* CoNi4 in I4/mmm: TASK total spin moment 4.77 μB/formula unit
* Y2Hf3Te2 in I4/mmm: r2SCAN total spin moment 0.00 μB/formula unit
* Li2ThPd5 in I4/mmm: r2SCAN total spin moment 0.00 μB/formula unit
* CrMn2I6 in C2/m: HSE03 (remark: other calculations of this phase find no net moment) total spin moment 14.00 μB/formula unit
* Cs2LaF6 in P-62m: r2SCAN total spin moment 1.00 μB/formula unit
* CoAl4Si in I4/mcm: r2SCAN total spin moment 0.00 μB/formula unit
* Au2MnAl in Cmmm: r2SCAN total spin moment 0.00 μB/formula unit
* SrLaFe2O5 in P4/mmm: HSE06 (remark: another spin order may be lower) total spin moment 9.0 μB/formula unit